First-principles data

Within PBEsol, Cs<sub>3</sub>Bi<sub>2</sub>V<sub>2</sub>O<sub>8</sub>(AsO<sub>4</sub>) [C2/c] is found to have a unit-cell volume of 1401 Å³ and a number of atoms in the cell of 80. Within PBEsol, ordered Cd<sub>0.75</sub>Hg<sub>0.25</sub>S<sub>0.25</sub>Se<sub>0.5</sub>Te<sub>0.25</sub> [Cm] is found to have a volume of the conventional unit cell of 459.9 Å³ and a number of atoms in the cell of 16. Within rev-vdW-DF2, InB4P5 [R3m] is found to have a unit cell volume (hexagonal axes) of 431.4 Å³ and a number of formula units Z of 3. SnPb5C4Ge2 [P3m1] was studied in optB86b-vdW, where its unit cell volume equals 267.0 Å³ and its number of formula units Z equals 1.